Simulation summary

Ca3MoO6(001) surface [P21/c], against: SiC
functional: HSE06, as a correction to r2SCAN
remark: from the mean of two faces 0.9 eV apart; about 0.8 eV more on a face of like energy
surface HSE06-calculated ionization energy (IE): 6.50 eV
surface electron affinity (EA) from the HSE06 hybrid functional: 2.70 eV